First-principles data

Within r2SCAN meta-GGA, CdPd<sub>6</sub>Ce (P4/mmm, tetragonal) is found to have a reflectance (450 nm) of 58 %, a reflectance (550 nm) of 51 %, a reflectance (633 nm) of 51 % and a reflectance (650 nm) of 52 %.
Ga<sub>3</sub>BP<sub>4</sub> (Amm2, orthorhombic) was studied in GFN1-xTB (tight binding), where its elastic Debye temperature equals 414.2 K.
Within PET-OMat-S (machine-learned potential), AuRhIr<sub>2</sub>Ba<sub>2</sub>B<sub>4</sub> (C222, orthorhombic) is found to have a lowest optical phonon at the zone centre (negative if imaginary) of 66.99 cm⁻¹.
Al<sub>12</sub>Mg<sub>16</sub>Ge (Cm, monoclinic) was studied in r2SCAN meta-GGA, where its mean Bader basin volume (Mg) equals 8.1 Å³, its mean Bader basin volume (Al) equals 33.5 Å³ and its mean Bader basin volume (Ge) equals 35.7 Å³.
Within r2SCAN meta-GGA, Pt<sub>6</sub>NiMn<sub>2</sub> (Fmmm, orthorhombic) (remark: metallic, and in good metals electrons carry most of the heat) is found to have a bulk over shear modulus of 2.47, a longitudinal sound speed of 4.42 km/s, a transverse sound speed of 2.27 km/s, a mean sound speed of 2.54 km/s, a Debye temperature of 310 K and a minimum lattice thermal conductivity of 0.84 W/(m K).
Within r2SCAN meta-GGA, Cs<sub>2</sub>SiF<sub>6</sub> (cesium hexafluorosilicate) (Fm-3m, cubic) is found to have a shear modulus of 7 GPa and a Young's modulus of 19 GPa.
Within r2SCAN meta-GGA, Pd<sub>3</sub>YCa<sub>2</sub> (Cmmm, orthorhombic) is found to have an electrons per atom (filled shells, Y 4d) of 2.0, a band centre from the Fermi level (filled shells, Y 4d) of -2.51 eV, an electrons per atom (filled shells, Pd 4d) of 9.5 and a band centre from the Fermi level (filled shells, Pd 4d) of -3.07 eV.
SnBaK2I6 (R3, #146) was studied in SG4, where its calculated band gap equals 2.88 eV.
Within r²SCAN+rVV10, SnBF<sub>4</sub>I (C2/m, monoclinic) is found to have a hole mass (along c) of 1.0 m_e, a hole mass (along b) of 7.7 m_e and a hole mass (normal to the bc plane) of 13 m_e.
the interface of CdSeTe (Te fraction 0.1875) with GaAsSb (Sb fraction 0.8125), pseudomorphic on GaSb(110) was studied in HSE06 with spin–orbit coupling, where its hole barrier from the first layer into the second equals -1.134 eV, its calculated first layer's gap equals 1.202 eV and its calculated second layer's gap equals 0.312 eV.
Within r2SCAN meta-GGA, MgTiPdPt (F-43m) is found to have an interband ε2 (0.5 eV) of 130, an interband ε2 (0.75 eV) of 55, an interband ε2 (1 eV) of 23, an interband ε2 (1.25 eV) of 18, an interband ε2 (1.5 eV) of 17 and an interband ε2 (2 eV) of 12.
Within r2SCAN meta-GGA, Pd<sub>8</sub>GeP<sub>2</sub> (C2/m, monoclinic) is found to have a colour CIELAB (L*) of 78, a colour CIELAB (a*) of 0.00, a colour CIELAB (b*) of 6 and a colour CIELAB (C*) of 6.